First-principles data

Crystal  Space group  Method  Result
Hf4ZnC2P  P-6m2  r2SCAN  E above hull 98 meV/atom; cohesive energy per atom 6.60 eV per atom; electronic DOS g(EF) 0.44 per eV per atom; unrenormalized Sommerfeld coefficient γ0 8.24 mJ/(mol K²); calculated density 11 g/cm³; spin-orbit-corrected formation energy per atom -0.906 eV per atom
YSc2Te4  C2/m  r2SCAN+rVV10  E above hull 27 meV/atom; cohesive energy per atom 4.76 eV per atom; electronic DOS g(EF) 0.51 per eV per atom; unrenormalized Sommerfeld coefficient γ0 8.40 mJ/(mol K²); calculated density 5.38 g/cm³; spin-orbit-corrected formation energy per atom -1.496 eV per atom
orthorhombic Pd₃Bi₂Sb  Cmcm, No. 63  r2SCAN  E above hull 0.0 meV/atom; cohesive energy per atom 3.58 eV per atom; electronic DOS g(EF) 0.44 per eV per atom; unrenormalized Sommerfeld coefficient γ0 6.24 mJ/(mol K²); calculated density 10.84 g/cm³; spin-orbit-corrected formation energy per atom -0.310 eV per atom
trigonal Zr₂N₂Te  P3̄m1, No. 164  r2SCAN  E above hull 5 meV/atom; cohesive energy per atom 6.29 eV per atom; electronic DOS g(EF) 0.11 per eV per atom; unrenormalized Sommerfeld coefficient γ0 1.25 mJ/(mol K²); calculated density 6.69 g/cm³; spin-orbit-corrected formation energy per atom -1.645 eV per atom
tetragonal BaMg₂AuSi  I4mm, No. 107  r2SCAN  E above hull 10 meV/atom; cohesive energy per atom 3.24 eV per atom; electronic DOS g(EF) 0.39 per eV per atom; unrenormalized Sommerfeld coefficient γ0 4.55 mJ/(mol K²); calculated density 5.57 g/cm³; spin-orbit-corrected formation energy per atom -0.544 eV per atom
cubic Ca₃InO  Pm3̄m, No. 221  r2SCAN  E above hull 0.0 meV/atom; cohesive energy per atom 3.87 eV per atom; electronic DOS g(EF) 0.62 per eV per atom; unrenormalized Sommerfeld coefficient γ0 7.30 mJ/(mol K²); calculated density 3.63 g/cm³
rhombohedral ordered PtTe₀.₅Se₀.₅  R3m, No. 160  r2SCAN+rVV10  E above hull 53 meV/atom; cohesive energy per atom 4.69 eV per atom; electronic DOS g(EF) 0.48 per eV per atom; unrenormalized Sommerfeld coefficient γ0 2.26 mJ/(mol K²); calculated density 11.67 g/cm³; spin-orbit-corrected formation energy per atom -0.309 eV per atom
orthorhombic Y₂Mg₃In₄  Cmce, No. 64  r2SCAN  E above hull 95 meV/atom; cohesive energy per atom 2.92 eV per atom; electronic DOS g(EF) 0.46 per eV per atom; unrenormalized Sommerfeld coefficient γ0 9.81 mJ/(mol K²); calculated density 5.34 g/cm³
Sr4SnSbO  Cmcm  r2SCAN+rVV10  E above hull 99 meV/atom; cohesive energy per atom 3.98 eV per atom; electronic DOS g(EF) 0.48 per eV per atom; unrenormalized Sommerfeld coefficient γ0 7.91 mJ/(mol K²); calculated density 4.70 g/cm³; spin-orbit-corrected formation energy per atom -1.567 eV per atom
tetragonal IrPd₂Zn₃  P4/mmm, No. 123  r2SCAN  E above hull 9 meV/atom; cohesive energy per atom 3.78 eV per atom; electronic DOS g(EF) 0.22 per eV per atom; unrenormalized Sommerfeld coefficient γ0 3.12 mJ/(mol K²); calculated density 12.1 g/cm³; spin-orbit-corrected formation energy per atom -0.480 eV per atom
trigonal LaYAu₂Si₂  P3̄m1, No. 164  r2SCAN  E above hull 0.0 meV/atom; cohesive energy per atom 4.97 eV per atom; electronic DOS g(EF) 0.36 per eV per atom; unrenormalized Sommerfeld coefficient γ0 5.10 mJ/(mol K²); calculated density 8.54 g/cm³; spin-orbit-corrected formation energy per atom -0.965 eV per atom
cubic Na₂ZrOsO₆  Fm3̄m, No. 225  r2SCAN  E above hull 36 meV/atom; cohesive energy per atom 5.46 eV per atom; electronic DOS g(EF) 0.30 per eV per atom; unrenormalized Sommerfeld coefficient γ0 7.0 mJ/(mol K²); calculated density 5.66 g/cm³; spin-orbit-corrected formation energy per atom -2.163 eV per atom